First-principles data

Formula	Symmetry	System	Method	Remark	Heat of formation [eV per atom]
Hf$_{2}$TaNbSi$_{2}$	Pma2	(1,1) superlattice	DFT-LDA	doubtful: it includes the strain energy of another functional's geometry	-0.7
NaAlSnTeSe3	P1	-	AM05	-	-0.6
Tl$_{3}$AsS$_{4}$ fangite	-	-	optB88-vdW	-	-0.3
Sc$_{2}$ZnSe	Cmcm	-	r2SCAN meta-GGA	-	-1.1